crystal; space group; system; method; remark; result
CrP2O8; C2/c; at 600 K; r²SCAN; -; "lattice thermal conductivity 3.1 W/(m K); κL (isotopically pure) 3.1 W/(m K); phonon thermal conductivity for a grain size of 100 nm 2.8 W/(m K); lattice thermal diffusivity αL 1.1 mm²/s; CV 2.77 MJ/(m³ K); anharmonic linewidth/frequency (heat-capacity-weighted, %) 3.6"
MgFePt6; P4/mmm; -; HSE; -; theoretical band-gap energy 0.00 eV
Cs2ZnBr4; Pnma; (100) surface, ending in Br over Cs, from the bulk band edges; HSE; -; surface EA 1.41 eV
NiHfBr6; P-31c, trigonal; -; HSE; -; largest unsigned sphere-projected magnetic moment among nickel sites 1.64 μ_B
CrMoSiO6; P42nm, tetragonal; at 600 K; r²SCAN+U; -; "cubic-to-harmonic force ratio in percent at classical thermal displacements 16; percentage contribution of four-phonon processes to the scattering of heat-carrying phonons 4; percent of lattice heat conduction due to interband phonon tunneling 5"
molybdenum triboride (MoB3); R-3m, rhombohedral; -; r²SCAN; -; "B quadrupolar coupling constant CQ (absolute value) 0.698 MHz; highest NQR transition frequency for B 0.352 MHz"
BaHoFe2O5; Pmma; -; r²SCAN+U; -; separation of the two highest valence bands in the VBM spin channel 0.00 eV
AgGaCl4; P21/c; -; r²SCAN+rVV10; -; bulk modulus K 16 GPa
BaAu2O2; I41/amd; -; GGA-PBEsol; -; net magnetic moment μ 0.00 μB per atom
tetragonal CdSnAs2(100) covered by chalcopyrite CuInTe2(001), lattice match 2; -; -; r²SCAN+rVV10; -; minimum film–substrate interatomic distance 2.34 Å
NiAs-type cobalt monoantimonide; P63/mmc, hexagonal; -; r²SCAN; without LO-TO splitting; highest phonon wavenumber at q = 0 (without LO–TO splitting) 271 cm^-1
calcium orthostannate (Ca2SnO4); Pmc21, orthorhombic; -; HSE; -; "κph(300 K) along a from HSE06 Boltzmann transport calculations 7.24 W/(m K); HSE06-BTE κl ∥ b at 300 K 2.36 W/(m K); c-axis lattice thermal conductivity at 300 K from the Boltzmann transport equation with HSE06 3.16 W/(m K); phonon mean-free-path at a normalised accumulated thermal conductivity of 0.5 at 300 K (Peierls–Boltzmann equation, HSE06) 16.7 nm; mean phonon thermal conductivity κph at 300 K for isotopically pure material (Boltzmann transport, HSE06) 4.29 W/(m K); relative contribution of four-phonon processes to the scattering of heat-carrying modes at 300 K, from the Boltzmann transport equation with HSE06 8.0 %"
Mg2Pd2Au; Cmc21; -; r²SCAN; -; "reflectivity at 450 nm 55 %; reflectivity at 550 nm 58 %; reflectivity at 633 nm 68 %; reflectivity at 650 nm 69 %"
Ga2Al5; C2/c, monoclinic; -; r²SCAN; -; "absorptive part of the interband relative permittivity at 0.5 eV 205; absorptive part of the interband relative permittivity at 0.75 eV 94; absorptive part of the interband relative permittivity at 1 eV 63; absorptive part of the interband relative permittivity at 1.25 eV 64; absorptive part of the interband relative permittivity at 1.5 eV 49; absorptive part of the interband relative permittivity at 2 eV 21"
Ca7SnTa12O38(10-10); R3, rhombohedral; -; r²SCAN; -; γ_surf 0.96 J/m2
Ba3IrO6; P4/mnc, tetragonal; -; r²SCAN; -; "first-order pressure coefficient of the electronic gap -10.8 meV/GPa; theoretical derivative of the band gap with respect to ln V 1.09 eV; theoretical direct-gap volume deformation potential aV 0.83 eV; d ln μ/d ln V of the magnetic moment μ 0.10; bulk modulus of elasticity 101 GPa"